Na3OI in Pm-3m / r2SCAN / density 3.46 g/cm³ / energy above competing phases -1 meV/atom / cohesive energy 2.89 eV/atom
Mo2CrTe4Se2 in R3m / r2SCAN+rVV10 / bulk modulus 43 GPa
GaZnPS in R3m / HSE06+D3 / computed least direct gap 2.95 eV / computed band gap with spin-orbit coupling 2.76 eV / density 4.21 g/cm³ / energy above competing phases 29 meV/atom
La-Zn compound La8Zn in I4/mmm / r2SCAN / energy of formation 0.00 eV per atom